Computed values

amorphous SnAsTeSe (atomic ratio Sn:As:Te:Se = 14:5:9:72)
functional: r2SCAN+rVV10
remark: a learned potential made the glass
mass density: 4.66 g/cc